DFT results

| Crystal | Symmetry | Functional | Theoretical least direct gap [eV] |
|---|---|---|---|
| monoclinic KYGeSe3 | P21/m | r2SCAN+rVV10 | 1.24 |